Calculated properties

| crystal | symmetry | case | theory | remark | result |
|---|---|---|---|---|---|
| triclinic MnTaO₄ | P-1, triclinic | - | r2SCAN+U | - | energy above the hull (EAH) 0.0 meV atom⁻¹; density 7.51 g/cm3; E_form (SOC) -2.712 eV per atom |
| hexagonal Cr₃SnGe₂ | P6/mmm, hexagonal | - | PBEsol | - | elastic stiffness c33 290.5 GPa; elastic stiffness c44 81.33 GPa; Hill-averaged Poisson ratio 0.259; aggregate compressional wave velocity V_P 6.184 km/s; polycrystalline shear wave velocity 3.526 km/s; Debye temperature derived from elastic moduli 467.3 K |
| Pt2Ge3 | Pnma | - | r2SCAN + spin-orbit coupling | The undoped crystal's own electrons and holes change the coefficient by 10 μV/K or more up to 10²¹ per cm³ at 300 K, up to 10²¹ at 600 K and up to 10²¹ at 900 K, and the second set's often at heavier doping and lower temperature too. Those values, of which some even have their sign reversed, hang on the overlap, and on giving electrons and holes the same relaxation time | intrinsic electrical conductivity in the a direction divided by the relaxation time at 300 K 61 ×10¹⁸ per Ω m s; intrinsic electrical conductivity in the a direction divided by the relaxation time at 600 K 63 ×10¹⁸ per Ω m s; intrinsic electrical conductivity in the a direction divided by the relaxation time at 900 K 65 ×10¹⁸ per Ω m s; σ_b/τ (undoped, 300 K) 450 ×10¹⁸ per Ω m s; σ_b/τ (undoped, 600 K) 460 ×10¹⁸ per Ω m s; σ_b/τ (undoped, 900 K) 460 ×10¹⁸ per Ω m s |
| monoclinic PdSO₄ | C2/c, monoclinic | - | HSE06 | - | calculated band gap 3.15 eV |
| monoclinic C₁₄H₈N₂ | P2₁/c, monoclinic | - | r2SCAN+rVV10 | - | hole effective mass at 12 degrees from the crystallographic a direction 3.1 m_e; m*_h,b 4.0 m_e; hole effective mass at 12 degrees from the direction perpendicular to the ab plane 8.9 m_e |
| tetragonal SrCaSn₂N₄ | P4mm, tetragonal | - | PET-OMAD-S (machine-learned potential) | - | lowest optical-branch frequency at the BZ center (negative for an imaginary mode) 21.44 1/cm |
| orthorhombic MgAlNOF₆ | Ima2, orthorhombic | - | the Bethe-Salpeter equation for an X-ray absorption spectrum (on r2SCAN's bands) | - | σ_abs at the first O K-edge XAS peak (BSE) 6.47 Mb |
| hexagonal Li₂Fe₃SbO₈ | P6₃mc, hexagonal | - | r2SCAN+U | - | atomic volume 10.5 Å³/atom |
| ferroelectric orthorhombic HfO₂ | - | titanium substitutional on hafnium (TiHf) | HSE06 | shallow levels aren't counted | lowest stable charge state q_min -2 e |
| cubic MnCo₃C | Pm-3m, cubic | - | r2SCAN | - | average Bader volume of Mn 11.4 Å^3; average Bader volume of Co 11.1 Å^3; average Bader volume of C 8.1 Å^3 |
| tetragonal Sc₅Ga₂Te | I4/mcm, tetragonal | - | r2SCAN | - | saturation magnetization 0.21 T; spin polarization of the density of states at the Fermi level 71 % |
| cubic Zr₂SiN₄ | Fd-3m, cubic | - | r2SCAN | - | modulus of rigidity 142 GPa; Young's modulus (Y) 355 GPa |
| CsInUBr6 | P-31c | - | r2SCAN+U | - | U spin moment magnitude (with SOC) 1.86 μ_B; total spin magnetic moment with spin-orbit coupling 1.90 μB per formula unit |
| orthorhombic Cs₃ScBi₂ | Ibam, orthorhombic | - | r2SCAN+rVV10 | - | m_e* along a 0.34 m_e; electron effective mass along b 0.45 m_e; electron effective mass along c 0.48 m_e |
| trigonal Ca₃Ga₃NbSi₂O₁₄ | P321, trigonal | - | r2SCAN | - | Froehlich coupling parameter of the electron polaron 6.85; mean energy of the longitudinal polar phonons 49 meV |
| rhombohedral W₃MoTe₂Se₆ | R3m, rhombohedral | - | r2SCAN+rVV10 | - | formation energy from the elements -0.50 eV per atom |